Calculated properties

## Ba2Zn5In [Cmcm, No. 63]
r2SCAN meta-GGA results
average Bader volume of Ba: 27.9 Å3
average Bader volume of Zn: 22.5 Å3
average Bader volume of In: 35.1 Å3

## ScSnMoO6 [P42nm]
r2SCAN+U results
average Bader volume of Sc: 8.4 Å3
average Bader volume of Sn: 10.0 Å3
average Bader volume of Mo: 9.4 Å3
average Bader volume of O: 13.0 Å3

## beta-CdP2 [P43212, No. 96]
r2SCAN meta-GGA results
average Bader volume of Cd: 22.8 Å3
average Bader volume of P: 23.7 Å3

## Sc5RhZn4 [P4/mmm]
r2SCAN meta-GGA results
average Bader volume of Sc: 11.8 Å3
average Bader volume of Rh: 25.4 Å3
average Bader volume of Zn: 24.1 Å3

## BaCaAs [I4/mmm, No. 139]
r2SCAN+rVV10 results
average Bader volume of Ba: 31.3 Å3
average Bader volume of Ca: 17.0 Å3
average Bader volume of As: 43.9 Å3

## KCuPaTe3 [Cmcm, No. 63]
r2SCAN+rVV10 results
average Bader volume of K: 21.9 Å3
average Bader volume of Cu: 16.5 Å3
average Bader volume of Pa: 22.7 Å3
average Bader volume of Te: 43.4 Å3

## Y2MgSb4 [P-4m2, No. 115]
r2SCAN+rVV10 results
average Bader volume of Y: 17.1 Å3
average Bader volume of Mg: 8.0 Å3
average Bader volume of Sb: 38.4 Å3

## Cr6RuIr5 [Immm]
r2SCAN meta-GGA results
average Bader volume of Cr: 9.7 Å3
average Bader volume of Ru: 15.8 Å3
average Bader volume of Ir: 17.9 Å3